Within r2SCAN+rVV10, Y₂Cu₂Ga (C2/c) is found to have a conventional cell volume of 385.9 Å³, a number of formula units Z of 4 and a volume per atom of 19.30 Å³.

Within r2SCAN+U+rVV10, FeWCl₅ (C2/m) is found to have a conventional cell volume of 652.1 Å³ and a number of atoms in the cell of 28.

Within PBEsol, Ba2NiO4 (I4/mmm) is found to have a conventional cell volume (Z = 2) of 197.5 Å³ and a volume per atom of 14.11 Å³.

Within HSE06, Ti₃LiAl₂ (Cmmm) is found to have a conventional cell volume of 192.2 Å³, a number of atoms in the cell of 12 and a volume per atom of 16.01 Å³.

Within r2SCAN, AlNbO4 (Pbcn) is found to have a conventional cell volume of 240.8 Å³ and a number of formula units Z of 4.

Within LDA, SiSeSF₅ (Cm) is found to have a conventional cell volume of 225.7 Å³ and a number of formula units Z of 2.

LiGe2P3 (Imm2) was studied in PBEsol (remark: doubtful: it relaxed to a cell whose proportions differ from the given one's by over 8%), where its conventional cell volume (12 atoms) equals 241.8 Å³ and its volume per atom equals 20.15 Å³.

Pd3S (Cmcm) was studied in r2SCAN, where its conventional cell volume equals 252.4 Å³, its number of atoms in the cell equals 16 and its volume per atom equals 15.78 Å³.

MgCdSe₂ (I4̄2d) was studied in LDA, where its conventional cell volume equals 419.9 Å³ and its number of formula units Z equals 4.

Within r2SCAN, cryolite-type sodium hexafluorogallate is found to have a conventional cell volume (Z = 2) of 240.8 Å³.

TaIrGe (F-43m) was studied in BEEF-vdW, where its conventional cell volume (Z = 4) equals 219.4 Å³.

Within r2SCAN, Ni₁₄CuSn (Amm2) is found to have a conventional cell volume of 357.1 Å³ and a number of atoms in the cell of 32.